With r2SCAN, we obtain for Sc6Co5Pd intermetallic (space group Cmmm, No. 65) a total spin moment per formula unit of 1.75 μB.

Calculations on Ca2Pd8As (calcium palladium arsenide) (space group P4/mmm, No. 123) with r2SCAN yield a magnetic moment of 0.00 μB/formula unit.

With r2SCAN+U, we obtain for CdNiF5 (space group P-1) a net moment per formula unit of 2.00 μB.

With r2SCAN, we obtain for MnCoSi (manganese cobalt silicide) (space group P-62m, No. 189) a total magnetic moment of 4.3 μB/formula unit.

With PBE, we obtain for KBiF6 (potassium bismuth fluoride) (space group Fm-3m, No. 225) a magnetic moment of 0.00 μB per formula unit.

With r2SCAN, we obtain for BaLaScO4 (barium lanthanum scandium oxide) (space group P4/nmm, No. 129) a magnetic moment of 0.00 μB/formula unit.

With r2SCAN+rVV10, we obtain for Cs4Mg7Ge6Sb10 (space group R3c, No. 161) a total magnetic moment of 0.00 μB/formula unit.

With r2SCAN, we obtain for MnGaP2 (manganese gallium phosphide) (space group I-42d, No. 122) a magnetic moment of 4.0 μB per formula unit.

With r2SCAN, we obtain for Ta7AlC8 (tantalum aluminum carbide) (space group Fm-3m, No. 225) a total spin moment of 0.00 μB per formula unit.

With r2SCAN, we obtain for Cs2PBr5 (space group I4mm, No. 107) a magnetic moment per formula unit of 0.00 μB.

Calculations on Mn2(OH)3I (space group P2_1/m, No. 11) with r2SCAN yield a magnetic moment of 0.00 μB/formula unit.

Calculations on PtNi intermetallic (space group Pmmn, No. 59) with LDA yield a total magnetic moment of 0.88 μB/formula unit.

Calculations on Gd2YS4 (space group P4/mmm) with r2SCAN yield a magnetic moment of 0.00 μB per formula unit.

With r2SCAN+rVV10, we obtain for Na2Hf3Te6 (sodium hafnium telluride) (space group C2/m, No. 12) a magnetic moment of 0.00 μB per formula unit.

Calculations on RuRh3Co2 intermetallic (space group C2/m, No. 12) with PBEsol (remark: another spin order may be lower) yield a net moment of 2.66 μB/formula unit.